Crystal	Space group	Method	Result
orthorhombic Nb5Ru6Al	Immm, no. 71	r²SCAN	bare conduction-electron plasma energy Ep 3.89 eV; minimum unscreened plasma energy over polarizations 2.56 eV; lowest bulk plasmon energy 14.73 eV; solar absorptance at zero transmittance 40 %; luminous transmittance T_lum for a 10 nm thin film 13 %; hyperbolic bandwidth 0.00 eV
monoclinic Pd2AuGa8	C2/m, no. 12	r²SCAN	bare conduction-electron plasma energy Ep 5.30 eV; minimum unscreened plasma energy over polarizations 4.13 eV; lowest bulk plasmon energy 14.50 eV; LSPR quality factor −ε′/ε″ (λ = 633 nm) 0.38; solar absorptance at zero transmittance 29 %; luminous transmittance T_lum for a 10 nm thin film 11 %
La6As3PS2	C2/m	r²SCAN+rVV10	bare conduction-electron plasma energy Ep 3.68 eV; minimum unscreened plasma energy over polarizations 3.62 eV; lowest bulk plasmon energy 1.22 eV; transparency window width above the plasmon energy 0.40 eV; solar absorptance at zero transmittance 64 %; luminous transmittance T_lum for a 10 nm thin film 54 %
orthorhombic Th6Cd7	Pbam, no. 55	r²SCAN	bare conduction-electron plasma energy Ep 1.97 eV; minimum unscreened plasma energy over polarizations 1.78 eV; lowest bulk plasmon energy 12.33 eV; LSPR quality factor −ε′/ε″ (λ = 633 nm) 0.66; solar absorptance at zero transmittance 28 %; luminous transmittance T_lum for a 10 nm thin film 16 %
LaYSc2S4	P2/m	r²SCAN	bare conduction-electron plasma energy Ep 5.60 eV; minimum unscreened plasma energy over polarizations 5.36 eV; lowest bulk plasmon energy 2.77 eV; transparency window width above the plasmon energy 0.00 eV; LSPR quality factor −ε′/ε″ (λ = 633 nm) 2.3; solar absorptance at zero transmittance 30 %
tetragonal Sc2AgSn4	I4/mmm, no. 139	r²SCAN	bare conduction-electron plasma energy Ep 5.41 eV; minimum unscreened plasma energy over polarizations 4.58 eV; lowest bulk plasmon energy 13.83 eV; LSPR quality factor −ε′/ε″ (λ = 633 nm) 0.23; solar absorptance at zero transmittance 37 %; luminous transmittance T_lum for a 10 nm thin film 20 %
tetragonal Ca2AuZn3Al4	P-4m2, no. 115	r²SCAN	bare conduction-electron plasma energy Ep 5.99 eV; minimum unscreened plasma energy over polarizations 5.55 eV; lowest bulk plasmon energy 12.84 eV; LSPR quality factor −ε′/ε″ (λ = 633 nm) 0.12; solar absorptance at zero transmittance 34 %; luminous transmittance T_lum for a 10 nm thin film 25 %
Ba2Mg3Zn	R-3m	r²SCAN	bare conduction-electron plasma energy Ep 3.49 eV; minimum unscreened plasma energy over polarizations 3.41 eV; lowest bulk plasmon energy 9.07 eV; LSPR quality factor −ε′/ε″ (λ = 633 nm) 0.92; solar absorptance at zero transmittance 33 %; luminous transmittance T_lum for a 10 nm thin film 40 %
monoclinic Ga5Al6	C2/m, no. 12	r²SCAN	bare conduction-electron plasma energy Ep 9.19 eV; minimum unscreened plasma energy over polarizations 8.34 eV; lowest bulk plasmon energy 14.57 eV; LSPR quality factor −ε′/ε″ (λ = 633 nm) 2.3; solar absorptance at zero transmittance 10 %; luminous transmittance T_lum for a 10 nm thin film 8 %
tetragonal Rh3Zn2	P4/mmm, no. 123	r²SCAN	bare conduction-electron plasma energy Ep 4.95 eV; minimum unscreened plasma energy over polarizations 2.99 eV; LSPR quality factor −ε′/ε″ (λ = 633 nm) 0.43; solar absorptance at zero transmittance 29 %; luminous transmittance T_lum for a 10 nm thin film 22 %; hyperbolic bandwidth 0.00 eV
monoclinic Ca3In2	C2/c, no. 15	r²SCAN	bare conduction-electron plasma energy Ep 2.72 eV; minimum unscreened plasma energy over polarizations 2.44 eV; lowest bulk plasmon energy 10.66 eV; LSPR quality factor −ε′/ε″ (λ = 633 nm) 0.64; solar absorptance at zero transmittance 39 %; luminous transmittance T_lum for a 10 nm thin film 38 %
monoclinic La2NiGa2	C2/m, no. 12	r²SCAN	bare conduction-electron plasma energy Ep 2.81 eV; minimum unscreened plasma energy over polarizations 1.86 eV; lowest bulk plasmon energy 12.42 eV; LSPR quality factor −ε′/ε″ (λ = 633 nm) 0.09; solar absorptance at zero transmittance 43 %; luminous transmittance T_lum for a 10 nm thin film 28 %
CaAu6Al4	P-6m2	r²SCAN	bare conduction-electron plasma energy Ep 5.56 eV; minimum unscreened plasma energy over polarizations 5.32 eV; lowest bulk plasmon energy 10.77 eV; LSPR quality factor −ε′/ε″ (λ = 633 nm) 0.72; solar absorptance at zero transmittance 28 %; luminous transmittance T_lum for a 10 nm thin film 25 %